Calculated properties

Ag(111) on B-ended HfB2(0001) (aluminium diboride structure) by r2SCAN+rVV10 -> work of separation 2.86 J/m², work of adhesion (at most twice the metal's surface energy) 2.48 J/m², contact angle 0 degrees, spacing 2.17 Å
CdSnP<sub>8</sub> (100) surface (#2) by r2SCAN -> surface energy 0.21 J/m²
NaCaLaH<sub>6</sub> (#143) by r2SCAN -> hole mass (in the ab plane) 5.7 m_e, hole mass (along c) 0.95 m_e
ordered HfSe<sub>1.25</sub>S<sub>0.75</sub> (#6), Pm ordering, 46% unlike pairs by PET-OMAD-S+D3(BJ) (machine-learned potential) -> formation energy -1.45 eV per atom
Mg<sub>6</sub>Au<sub>5</sub>Sn (#71) by r2SCAN -> permittivity at 633 nm (ε1) -30, permittivity at 633 nm (ε2) 12
Ti<sub>2</sub>Fe<sub>3</sub>P<sub>2</sub> (#160), in the Ti<sub>2</sub>Ru<sub>3</sub>P<sub>2</sub> lattice by PBEsol -> computed smallest direct gap 0.749 eV
apatite-type Sr<sub>5</sub>V<sub>3</sub>O<sub>12</sub>Br by r2SCAN -> energy above hull 0.0 meV/atom, cohesive energy 5.89 eV/atom, density 4.25 g/cm³
tetragonal CrO<sub>2</sub> (100) deposited on tetragonal NbP (001) by r2SCAN+rVV10 -> shortest distance across 1.94 Å
a-As<sub>16</sub>Se<sub>84</sub> by r2SCAN+rVV10 (remark: a learned potential made the glass; this method failed its lab check; its conductivities tend to be low) -> Allen-Feldman thermal conductivity at 300 K 0.141 W/(m K), thermal diffusivity at 300 K 0.108 mm²/s
SnN2Se2 (C2/m) by r2SCAN+rVV10 -> nearest neighbours (N–N) 1.09 Å, nearest neighbours (Sn–Se) 2.71 Å
Zr3PdN (Cmcm) by r2SCAN -> states at the Fermi level 0.51 per eV per atom
LiTa<sub>2</sub>H<sub>6</sub> (#12) by r2SCAN -> mean interband ε2 from 800 to 2500 nm 7.5